TaGe in P213; the Boltzmann equation for a metal (on r2SCAN's electron-phonon coupling, with PBEsol's spin-orbit correction); electron λ_mfp (300 K, r2SCAN, any SOC correction applied): 8.0 nm; phonon-limited electrical resistivity at room temperature: 22.99 μΩ-cm; electrical resistivity of a square nanowire 8 nm wide at room temperature (r2SCAN, with any SOC correction): 46.6 μΩ-cm; electron transport relaxation time τ_tr at room temperature (Drude model, r2SCAN, incl. any SOC correction): 12.5 fs; resistivity anisotropy ρ_max/ρ_min (r2SCAN, with any spin-orbit correction): 1.00; phonon-limited resistivity at room temperature along the most conductive direction (r2SCAN, with any spin-orbit correction): 22.99 μΩ-cm
SrTc4As2 in Cmmm; phonons alone in r2SCAN, at 300 K; electron λ_mfp (300 K, r2SCAN, any SOC correction applied): 4.1 nm; phonon-limited electrical resistivity at room temperature: 45.83 μΩ-cm